First-principles data

Ti<sub>8</sub>C<sub>4</sub>N in #166; DFT-r2SCAN; elastic constant (C11) 391 GPa; elastic constant (C12) 98.6 GPa; elastic constant (C13) 87.6 GPa; elastic constant (C33) 332 GPa; elastic constant (C44) 96.3 GPa; elastic constant (C14) 19.7 GPa
GaRh<sub>3</sub>O<sub>6</sub> in #10; DFT-r2SCAN; elastic constant (C46) 12.8 GPa
SnH<sub>6</sub>C<sub>2</sub>OSF<sub>2</sub> in #2; r2SCAN+rVV10; elastic constant (C24) -2.2 GPa; elastic constant (C25) 1.3 GPa; elastic constant (C26) -1.4 GPa; elastic constant (C34) 0.6 GPa; elastic constant (C35) 0.4 GPa; elastic constant (C36) 1.4 GPa
Mg<sub>4</sub>In<sub>7</sub>Bi in #12; DFT-r2SCAN; elastic constant (C11) 55.9 GPa; elastic constant (C12) 33.3 GPa; elastic constant (C13) 38.9 GPa; elastic constant (C22) 63.1 GPa; elastic constant (C23) 34.1 GPa; elastic constant (C33) 56.6 GPa
Ca<sub>4</sub>LaPd<sub>5</sub> in #123; DFT-r2SCAN; elastic constant (C11) 98.1 GPa; elastic constant (C12) 45.5 GPa; elastic constant (C13) 42.4 GPa; elastic constant (C33) 93.0 GPa; elastic constant (C44) 21.8 GPa; elastic constant (C66) 24.8 GPa
SrCaGe in Pnma; DFT-r2SCAN; elastic constant (C44) 27.5 GPa; elastic constant (C55) 22.5 GPa; elastic constant (C66) 31.0 GPa
Cd<sub>2</sub>(C<sub>4</sub>O<sub>4</sub>)(OH)<sub>2</sub> in #61; r2SCAN+rVV10; elastic constant (C44) 25.9 GPa; elastic constant (C55) 22.1 GPa; elastic constant (C66) 35.2 GPa
LaSc<sub>2</sub>Ga<sub>3</sub> in #123; DFT-r2SCAN; elastic constant (C11) 93.1 GPa; elastic constant (C12) 64.9 GPa; elastic constant (C13) 58.0 GPa; elastic constant (C33) 111 GPa; elastic constant (C44) 61.4 GPa; elastic constant (C66) 64.5 GPa
MgCd<sub>2</sub>S<sub>3</sub> in #36; DFT-r2SCAN; elastic constant (C44) 16.1 GPa; elastic constant (C55) 16.0 GPa; elastic constant (C66) 17.5 GPa
TmCoC in #131; DFT-r2SCAN; elastic constant (C11) 362 GPa; elastic constant (C12) 46.0 GPa; elastic constant (C13) 73.2 GPa; elastic constant (C33) 217 GPa; elastic constant (C44) 53.4 GPa; elastic constant (C66) 40.2 GPa
Nb<sub>2</sub>PS<sub>10</sub> in #18; r2SCAN+rVV10; elastic constant (C44) 5.9 GPa; elastic constant (C55) 12.8 GPa; elastic constant (C66) 11.8 GPa
Tb3GaO6 in Cmc21; DFT-r2SCAN; elastic constant (C11) 267 GPa; elastic constant (C12) 86.1 GPa; elastic constant (C13) 97.6 GPa; elastic constant (C22) 255 GPa; elastic constant (C23) 96.3 GPa; elastic constant (C33) 311 GPa